Simulation summary

* BaBi2O6 (barium bismuth oxide) [P-31m, no. 162], oxygen self-interstitial: r²SCAN with HSE06 band edges no-phonon line energy for hole trapping by the defect in charge state 0 1.71 eV, classical barrier ΔEb for non-radiative hole capture in the 0 charge state 0.11 eV
* crystalline Zr3VN4/amorphous Al2O3 stack: r2SCAN (remark: a learned potential made the glass) work function of the separated electrode 2.379 eV, work per unit area to separate the interface without relaxation 1.688 J/m^2
* In3Ti3AlAs7 [R3m]: MACE-MPA-0 (machine-learned potential) lowest zone-center optical phonon frequency (negative if imaginary) 14.17 cm^-1
* CdNa2Cl2Br2 [I4/mmm, no. 139]: LDA calculated band-gap energy 2.28 eV
* glassy Fe80.2B11.2Si8.6: r2SCAN (remark: a learned potential made the glass) ρ 7.17 g/cm3
* Sr5Si2N6 [C2/c]: HSE06 calculated band-gap energy 2.48 eV
* LiGdCl4 (lithium gadolinium chloride) [I41/a, no. 88], at T = 300 K: r2SCAN lattice thermal conductivity 1.5 W/mK, κ_lat without phonon-isotope scattering 1.5 W/mK, lattice thermal conductivity of a polycrystal with 100 nm grains 1.2 W/mK, thermal diffusivity of the lattice 0.90 mm²/s, constant-volume heat capacity 1.68 MJ/(m³ K), heat-capacity-weighted phonon–phonon linewidth in per cent of frequency 4.4
* Co2CrGa [Fm-3m], j: 0.55, double counting: fixed, kelvin: 600: PBEsol+DMFT at 600 K with J = 0.55 eV and a fixed double counting, paramagnetic Eg (DMFT, paramagnetic) 0.0 eV, DFT+DMFT mass enhancement factor 2.30, linear specific-heat coefficient γ (DMFT, per f.u.) 70.6 mJ/(mol K²), largest long-lived local moment along one axis in paramagnetic DMFT 1.70 μB, maximum DMFT instantaneous local moment √⟨m_z²⟩ 2.45 μB
* Sr7ZrB6O18 [R-3, no. 148], nitrogen on the oxygen site, 18f position, fractional coordinates 0.04, 0.16, 0.38, synthesis conditions most favouring the defect: r²SCAN with HSE06 band edges midgap formation energy 1.82 eV
* KSrScBr6 (potassium strontium scandium bromide) [P-31c, no. 163]: r²SCAN+rVV10 cell volume per atom 35.1 Å³/atom
* intermetallic MgRhZn [I4mm, no. 107]: PBEsol bulk modulus K 99 GPa
* F-43m BAs(111)B on F-43m BeS(111)A, fit 4: r²SCAN+rVV10 (remark: not checked against measurements) valence band step from BeS to BAs 1.85 eV
* intermetallic BaMg11Au [C2/m, no. 12]: r2SCAN worst-axis ρ0λ 20.7 ×10⁻¹⁶ Ω m²
* MgHfZr2N4 (magnesium hafnium zirconium nitride) [P2/m, no. 10]: r2SCAN luminous transmittance T_lum for a 10 nm thin film 75 %, width of the energy range where the principal components of Re ε differ in sign 0.00 eV, absorptive part ε2 of the interband dielectric function averaged from 800 to 2500 nm 3.5
* TlTi2Te4 [C2/m]: r²SCAN+rVV10 total DOS at the Fermi energy calculated with SOC 0.53 per eV per atom
* La2N2S [C2/c, no. 15]: HSE06 lattice contribution to the thermal conductivity at 300 K, maximum over all directions (Boltzmann transport, HSE06) 3.11 W/mK
* Cr3TiP6O24 [P1, no. 1]: r²SCAN+U elastic constant C24 5.9 GPa, elastic constant C25 -6.6 GPa, elastic constant C26 -1.5 GPa, elastic constant C34 2.9 GPa, elastic constant C35 -2.4 GPa, elastic constant C36 2.2 GPa
* intermetallic YAu6In2 [C2/m, no. 12]: r2SCAN E_f -0.40 eV per atom
* HfTiN2O [I4mm], +1.6% biaxial strain in the (110) plane: HSE06 calculated band-gap energy 2.09 eV
* intermetallic Ti2MoNi [P4/mmm, no. 123], with the lattice vectors of Ti2MoPd: MACE-MPA-0 (machine-learned potential) polycrystalline shear modulus in the Voigt-Reuss-Hill approximation 42.14 GPa, aggregate Young's modulus Y (VRH) 112.3 GPa, elastic stiffness coefficient c11 199.9 GPa, elastic stiffness coefficient c12 77.38 GPa, elastic stiffness coefficient c13 65.13 GPa, elastic stiffness coefficient c33 192.1 GPa
* Sr2InTaO6 (strontium indium tantalum oxide) [C2/m, no. 12], (11-1)-oriented surface, outermost layer Sr1.5O1.5 (out of Sr2O2), subsurface O, from the bulk band edges: HSE06 surface EA -0.40 eV
* Cu2MgSiS4 [Pmn21]: r2SCAN specific heat capacity at 300 K 0.571 kJ/(kg K)
* CaGeSeO6 [P312, no. 149]: r2SCAN (remark: signs depend on the cell's orientation) electronic contribution to the Pockels coefficient r22 0.39 pm/V, electronic contribution to the Pockels coefficient r41 0.00 pm/V
* Na2PdIBr6 [P1]: HSE06 calculated band-gap energy 1.31 eV
* PrMg(110) (Pm-3m) grown on GdGaO3(001) (Pnma): r²SCAN+rVV10 (remark: this method failed a lab check: work of separation) ideal work of separation (W_sep) 2.54 J/m^2
* Be2GeSiP4 [I-4, no. 82]: r²SCAN with spin–orbit coupling energy separation between the VBM and the split-off band 0.069 eV, energy separation of the spin-split valence bands 0.00 meV, spin-orbit-induced spin splitting in the conduction band 0.00 meV
* vertical SnS2/WSe2 heterostructure of monolayers: HSE06 with r²SCAN's spin-orbit shift calculated band gap of WSe2 1.720 eV, calculated band gap of SnS2 2.457 eV
* Cr(HSeO3)(SeO3)·2H2O [Pc, no. 7]: r²SCAN+U+rVV10 EFG Vzz (Cr) 1.79 ×10²¹ V/m², asymmetry parameter η of the Cr EFG tensor 0.27, magnitude of the Cr quadrupole coupling constant 6.48 MHz, highest Cr NQR frequency 3.28 MHz
* Pd2CuAu [R-3m]: r2SCAN 4d-projected electron count per Pd site in the occupied bands 9.4, centre of gravity of the occupied Pd 4d states with respect to the Fermi energy -2.37 eV, 3d-projected electron count per Cu site in the occupied bands 9.8, centre of gravity of the occupied Cu 3d states with respect to the Fermi energy -2.05 eV, 5d-projected electron count per Au site in the occupied bands 9.7, centre of gravity of the occupied Au 5d states with respect to the Fermi energy -4.18 eV
* InCa2SbAs [P21/m, no. 11]: r²SCAN+rVV10 EFG Vzz (In) -4.94 ×10²¹ V/m², asymmetry parameter η of the In EFG tensor 0.42, magnitude of the In quadrupole coupling constant 92.1 MHz, highest In NQR frequency 15.1 MHz, EFG Vzz (Sb) -30.3 ×10²¹ V/m², asymmetry parameter η of the Sb EFG tensor 0.53
* Cs2Ag2PuTe4 (cesium silver plutonium telluride) [C2/m, no. 12]: r²SCAN+rVV10 separation of the two highest valence bands in the VBM spin channel 0.09 eV
* Hf2PdS6 (hafnium palladium sulfide) [P-1, no. 2]: r2SCAN (remark: doubtful) directionally averaged hole effective mass (harmonic mean) 1.176 m₀